DFT results

Sc4Zr in I4/m / r2SCAN meta-GGA / absorption cross section per particle volume (C_abs/V) for a small sphere immersed in water, 400 to 700 nm: 22 μm²/μm³ / absorption cross section per particle volume (C_abs/V) for a small sphere immersed in water, 700 to 1350 nm: 6.0 μm²/μm³
rhombohedral NaLuS2 (sodium lutetium sulfide) in R-3m, No. 166, Mg(Na), at the chemical potential limit most favorable to the defect / r2SCAN with HSE06 band edges (remark: further charges may be stable) / defect formation energy at the valence band maximum (q = +1): -2.39 eV / defect formation energy at the valence band maximum (q = 0): 0.84 eV
tetragonal Sn2Ba3 in P4_32_12, No. 96 / r2SCAN meta-GGA / shear modulus: 16.1 GPa / Young's modulus: 40.5 GPa / Poisson's coefficient ν: 0.26 / density: 5.36 g/cm³ / bulk modulus −V(∂P/∂V): 27.8 GPa / universal elastic anisotropy (AU): 0.40
cubic IrFe2Si in F-43m, No. 216 / r2SCAN meta-GGA / formation energy per atom: -0.4 eV atom⁻¹